Calculated properties

Task: estimate the r2SCAN result for In2RhMg6 in No. 189.
Answer: unscreened plasma energy of free electrons 5.08 eV, least unscreened plasma energy over polarisations 4.90 eV, lowest plasmon 11.66 eV, plasmonic quality −ε1/ε2 at 633 nm 0.76, sunlight absorbed by an opaque piece 27 % and daylight through a 10 nm film 18 %

Q: What does r2SCAN and r2SCAN+rVV10 give for Mg2HgZn2Se5 in I-4m2 (remark: signs depend on the cell's orientation)?
A: The Pockels coefficient (r51) is 6.20 pm/V and the Pockels coefficient (r13) is 3.24 pm/V.

Q: What does r2SCAN give for AlZnAu2 in No. 8?
A: The permittivity at 633 nm (ε1) is -19 and the permittivity at 633 nm (ε2) is 18.

Task: estimate the r2SCAN result for Pd3Sc2 in No. 63.
Answer: width of hyperbolic range 0.00 eV and mean interband ε2 from 800 to 2500 nm 31

Q: What does r2SCAN give for Ga3Au2La3 in No. 63?
A: The unscreened plasma energy of free electrons is 2.54 eV, the least unscreened plasma energy over polarisations is 1.96 eV, the lowest plasmon is 12.57 eV, the plasmonic quality −ε1/ε2 at 633 nm is 0.04, the sunlight absorbed by an opaque piece is 44 % and the daylight through a 10 nm film is 29 %.

Task: estimate the PBEsol+D3(BJ) result for barium zincate (BaZnO2) in No. 166.
Answer: energy of formation -2.0 eV/atom

Task: estimate the r2SCAN result for the (100) surface of MgIr4ZnGa2 in P4/mmm (ending in MgIr2Ga over Ir2ZnGa and, on the other side, ending in Ir2ZnGa over MgIr2Ga).
Answer: mean surface energy 2.04 J/m² and mean tensile surface stress averaged over directions 3.7 N/m

Q: What does r2SCAN give for rhenium dinitride (ReN2) in No. 14?
A: The absorption of a small sphere in water (400 to 700 nm) is 5.9 μm²/μm³ and the absorption of a small sphere in water (700 to 1350 nm) is 1.5 μm²/μm³.

Task: estimate the r2SCAN + SOC result for AlGaCu2Se2S2 in No. 5.
Answer: undoped conductivity over relaxation time (900 K) 0.0019 ×10¹⁸ per Ω m s

Task: estimate the r2SCAN with HSE06 band edges result for Al on Mg's site in Cu2MgSiSe2S2 in Fmm2 (in the growth that favours it most) (remark: further charges may be stable).
Answer: formation energy with Fermi level in mid gap 1.05 eV

Task: estimate the r2SCAN result for AuAgMgY in No. 216.
Answer: absorption of a small sphere in water (400 to 700 nm) 34 μm²/μm³ and absorption of a small sphere in water (700 to 1350 nm) 3.6 μm²/μm³

Task: estimate the r2SCAN+rVV10 shifted to the HSE06 gap result for Ca3MgBr2Cl6 in C2/m.
Answer: onset of direct absorption at 1 per μm 6.16 eV, calculated onset above band gap 0.26 eV, onset of direct absorption at 10 per μm 6.97 eV, direct absorption at 589 nm 0.00 per μm and efficiency of an ideal solar cell 0.5 μm thick by direct absorption 0.0 %